First-principles data

tetragonal Mn$_{2}$Ni (#141); r2SCAN+SOC; orbital moment μ$_{L}$ of Ni for spins parallel to the c axis 0.009 μ_B; orbital magnetic moment of nickel with spins along the a axis 0.010 μ_B
hexagonal Sc$_{2}$MnIr$_{3}$ (#194); r2SCAN+SOC; orbital moment μ$_{L}$ of Sc for spins parallel to the c axis -0.004 μ_B; m$_{orb}$(Mn) for M ∥ [120] 0.085 μ_B
tetragonal MnNiCu$_{2}$ (#119); r2SCAN+SOC; orbital moment μ$_{L}$ of Ni for spins parallel to the c axis 0.028 μ_B; orbital magnetic moment of nickel with spins along the a axis 0.030 μ_B
Rh5CuZn4 (P4/mmm); r2SCAN+SOC; orbital moment μ$_{L}$ of Cu for spins parallel to the c axis 0.008 μ_B; orbital magnetic moment of copper with spins along the a axis 0.010 μ_B
cubic MnInCr$_{4}$S$_{8}$ (#216); r2SCAN+SOC; orbital magnetic moment of manganese with spins along the a axis 0.003 μ_B; orbital magnetic moment of chromium with spins along the a axis -0.020 μ_B
orthorhombic LaCo$_{2}$In$_{5}$ (#71); r2SCAN+SOC; orbital moment μ$_{L}$ of Co for spins parallel to the c axis 0.103 μ_B
cubic HfZrFeIr (#216); r2SCAN+SOC; orbital magnetic moment of hafnium with spins along the a axis -0.024 μ_B; orbital magnetic moment of zirconium with spins along the a axis -0.024 μ_B; orbital magnetic moment of iron with spins along the a axis 0.015 μ_B; orbital magnetic moment of iridium with spins along the a axis 0.031 μ_B
trigonal TlFe$_{2}$Br$_{6}$Cl$_{2}$ (#147); r2SCAN+SOC; orbital moment μ$_{L}$ of Cl for spins parallel to the c axis 0.001 μ_B
orthorhombic FeCoB (#62); r2SCAN+SOC; Co orbital moment for magnetization along the b axis 0.046 μ_B; orbital moment μ$_{L}$ of Co for spins parallel to the c axis 0.043 μ_B
tetragonal Ti$_{6}$FeNi (#139); r2SCAN+SOC; orbital moment μ$_{L}$ of Ni for spins parallel to the c axis 0.020 μ_B; orbital magnetic moment of nickel with spins along the a axis 0.031 μ_B
WMnIr6 (P4/mmm); r2SCAN+SOC; orbital moment μ$_{L}$ of Mn for spins parallel to the c axis 0.100 μ_B; m$_{orb}$(W) for M ∥ [110] -0.010 μ_B; m$_{orb}$(Mn) for M ∥ [110] 0.065 μ_B
LiMgPdSn-type MnCoNiGa; r2SCAN+SOC; orbital magnetic moment of manganese with spins along the a axis 0.010 μ_B; orbital magnetic moment of cobalt with spins along the a axis 0.036 μ_B; orbital magnetic moment of nickel with spins along the a axis 0.022 μ_B
orthorhombic CrMnIr$_{2}$ (#25); r2SCAN+SOC; orbital magnetic moment of chromium with spins along the a axis 0.065 μ_B; orbital magnetic moment of manganese with spins along the a axis 0.064 μ_B; Cr orbital moment for magnetization along the b axis 0.056 μ_B; Mn orbital moment for magnetization along the b axis 0.060 μ_B
Co22B6Sb (Fm-3m); r2SCAN+SOC; orbital magnetic moment of antimony with spins along the a axis 0.002 μ_B
tetragonal Sc$_{5}$CoZn$_{4}$ (#123); r2SCAN+SOC; orbital moment μ$_{L}$ of Co for spins parallel to the c axis 0.045 μ_B; orbital magnetic moment of cobalt with spins along the a axis 0.047 μ_B
tetragonal VMnPd$_{2}$ (#123); r2SCAN+SOC; orbital moment μ$_{L}$ of V for spins parallel to the c axis -0.019 μ_B; orbital magnetic moment of vanadium with spins along the a axis -0.014 μ_B
trigonal Sr$_{3}$Cr$_{2}$MoO$_{9}$ (#164); r2SCAN+SOC; orbital moment μ$_{L}$ of Cr for spins parallel to the c axis -0.026 μ_B; orbital magnetic moment of chromium with spins along the a axis -0.025 μ_B
tetragonal Mn$_{6}$FeCo (#123); r2SCAN+SOC; orbital moment μ$_{L}$ of Fe for spins parallel to the c axis 0.020 μ_B; orbital moment μ$_{L}$ of Co for spins parallel to the c axis 0.046 μ_B
tetragonal Ta$_{2}$FeB$_{2}$ (#127); r2SCAN+SOC; orbital moment μ$_{L}$ of Fe for spins parallel to the c axis 0.093 μ_B; orbital magnetic moment of iron with spins along the a axis 0.095 μ_B
YCo2AsN (Cmcm); r2SCAN+SOC; orbital magnetic moment of cobalt with spins along the a axis 0.047 μ_B; orbital magnetic moment of nitrogen with spins along the a axis 0.002 μ_B
trigonal Sn$_{2}$VF$_{6}$ (#164); r2SCAN+SOC; orbital moment μ$_{L}$ of V for spins parallel to the c axis -0.036 μ_B; orbital magnetic moment of vanadium with spins along the a axis -0.034 μ_B
tetragonal MnPdPt$_{2}$ (#139); r2SCAN+SOC; orbital magnetic moment of palladium with spins along the a axis -0.003 μ_B
cubic NiCo$_{5}$Te$_{8}$ (#216); r2SCAN+SOC; orbital magnetic moment of nickel with spins along the a axis 0.014 μ_B
orthorhombic Co$_{2}$NiPt (#51); r2SCAN+SOC; Ni orbital moment for magnetization along the b axis 0.037 μ_B
orthorhombic Zr$_{2}$CoSi (#38); r2SCAN+SOC; Co orbital moment for magnetization along the b axis 0.062 μ_B; orbital moment μ$_{L}$ of Co for spins parallel to the c axis 0.064 μ_B
tetragonal V$_{4}$MoSb$_{4}$ (#87); r2SCAN+SOC; orbital moment μ$_{L}$ of V for spins parallel to the c axis -0.021 μ_B; orbital magnetic moment of vanadium with spins along the a axis -0.020 μ_B
orthorhombic Co$_{2}$PdZn$_{8}$ (#71); r2SCAN+SOC; Co orbital moment for magnetization along the b axis 0.073 μ_B
cubic Re$_{3}$Fe$_{2}$ (#213); r2SCAN+SOC; orbital magnetic moment of iron with spins along the a axis 0.147 μ_B
monoclinic Na$_{3}$GaCr$_{2}$O$_{6}$ (#12); r2SCAN+SOC; m$_{orb}$(Cr) for M ∥ [103] -0.025 μ_B; orbital magnetic moment of chromium with spins along the a axis -0.023 μ_B